DFT results

## CsLuSe₂O₈ in P3̄
DFT-r2SCAN results
stiffness matrix element C11: 39.2 GPa
stiffness matrix element C12: 1.1 GPa
stiffness matrix element C13: 11.0 GPa
stiffness matrix element C33: 22.3 GPa
stiffness matrix element C44: 15.1 GPa
stiffness matrix element C14: 0.9 GPa

## Pd₂Pt₅Sc in C2/m
DFT-r2SCAN results
DOS within ~0.4 eV of EF: 0.863 states/eV per atom

## GeSi₅N₈ in F4̄3m
DFT-PBEsol results
lowest optical-branch frequency at the BZ center (negative for an imaginary mode): 283.0 cm^-1
average high-frequency dielectric constant: 5.492
zero-frequency electronic refractive index (directional average): 2.343
signed birefringence (nε − nω): 0.000

## La5In2Ga in Pbam
DFT-r2SCAN results
reflectance at 450 nm: 57 %
reflectance at 550 nm: 60 %
reflectance at 633 nm: 60 %
reflectance at 650 nm: 59 %

## Bi(0001) on Si-ended RuSi(111) (caesium chloride structure)
r²SCAN+rVV10 results
ideal work of separation: 0.75 J/m²
Young's contact angle: 0 °
interfacial distance: 2.29 Å

## AuPd₂La in R3̄m
DFT-r2SCAN results
mean ε2 over 800–2500 nm (interband only, no Drude term): 23

## Al₂NiDy in Cmcm
DFT-r2SCAN results
energy liberated by reaction with solid Al: 0.44 eV per Al atom
first-step mass gain due to Al uptake: 4.9 %

## TcRe in P6̄m2
DFT-r2SCAN results
mean ε2 over 800–2500 nm (interband only, no Drude term): 52

## BaMg2(AsO4)2 in R-3
DFT-r2SCAN results
formation energy per atom: -2.4 eV atom⁻¹

## La2Rh3Cu7 in P2/m
DFT-r2SCAN results
imaginary part of the dielectric constant due to interband transitions at 3 eV: 13
imaginary part of the dielectric constant due to interband transitions at 5 eV: 6.3

## CoMg₁₄CuO₁₆ in Pmmm
r²SCAN+U results
conduction-band density-of-states effective mass: 6.6 m_0
300 K effective density of conduction-band states NC: 4.2e+20 cm^-3
energy distance to the next-lowest conduction band with the same spin orientation: 2.03 eV
effective hole mass: 4.7 m_0
hole density-of-states effective mass: 5.6 m_0
effective density of states in the valence band at 300 K: 3.3e+20 cm^-3

## antiperovskite Ca3SnO in Pm-3m, (110) surface, ending in half a plane of Ca over CaSnO, from the bulk band edges
DFT-HSE06 results
remark: The ionisation energy lies outside the usual range, so it may be wrong
E_vac − E_VBM: 1.8 eV

## Zr₇Cu₄S₁₆ in R3m, antisite copper on the zirconium sublattice (Cu_Zr), 9b (0.17 0.83 0.89), allowed μi giving the lowest defect E_form
r²SCAN with HSE06 band edges results
remark: further charges may be stable
defect formation energy ΔHD,q (q = -1, EF = EV): 2.11 eV
defect formation energy ΔHD,q (q = -2, EF = EV): 2.96 eV
defect formation energy ΔHD,q (q = -3, EF = EV): 4.06 eV

## Cr4RuRh in F-43m
DFT-r2SCAN results
K: 253 GPa

## W₃ScCs₂O₁₂ in R3̄m
DFT-r2SCAN results
formation energy per atom: -2.5 eV atom⁻¹

## ZnCd₅S₃Te₃ in Cm
Stillinger-Weber (force field) results
GH: 27.37 GPa
E_Hill: 70.01 GPa
Poisson's ratio (Voigt–Reuss–Hill average): 0.279
isotropic aggregate VP: 4.055 km s⁻¹
polycrystalline transverse sound velocity: 2.244 km s⁻¹
Debye temperature derived from elastic moduli: 244.6 K

## calcium gallate (CaGa₂O₄) in Pna2₁, (100) facet, O (out of 3 O) termination above 2 O (out of 3 O) and CaO
DFT-r2SCAN results
surface relaxation Δz of the outer O atoms (relative to the slab center, outward positive): -1.05 Å

## C2H5O6P in P21/c
r²SCAN+rVV10 shifted to the HSE06 gap results
direct optical absorption onset E_onset at 1 μm⁻¹: 7.34 eV
calculated optical absorption onset relative to Eg: 0.26 eV
direct optical absorption onset E_onset at 10 μm⁻¹: 8.13 eV
direct-transition absorption coefficient α(589 nm): 0.00 per μm
η_max of an ideal 0.5 μm thick solar cell (direct transitions only): 0.0 %

## Fe₂Mn₃Ge₃O₁₂ in Ia3̄d
r²SCAN+U results
E_above_hull: 16 meV/atom
density ρ: 5.14 g cm⁻³

## C₇H₁₂ClO₆P in P1̄
r²SCAN+rVV10 results
nearest-neighbour bond length d(H–O): 0.97 Å
nearest-neighbour bond length d(C–H): 1.08 Å
nearest-neighbour bond length d(C–O): 1.22 Å
NN C–C separation: 1.38 Å
nearest-neighbour bond length d(P–O): 1.50 Å
nearest-neighbour bond length d(C–Cl): 1.79 Å

## Ni₁₀ZrLa in Pmmm
DFT-r2SCAN results
abs(CQ) for Zr: 39.6 MHz
highest Zr NQR frequency: 11.8 MHz

## GaSc₃O₆ in R3̄
HSE06, on the structure from r²SCANh results
ε∞ (HSE06): 3.88

## 4H-silicon carbide in P6₃mc, silicon–nitrogen defect pair (Si_C–Nᵢ)
DFT-HSE06 results
remark: Si_C–N_i(+3) can rearrange into a lower defect; Si_C–N_i can rearrange into a lower defect; N_i can rearrange into a lower defect
binding energy (p-type limit, EF = Ev, energy released on pairing): 2.98 eV

## IrRuYbGe₂ in I4̄m2
DFT-r2SCAN results
volume per atom: 18 Å³ per atom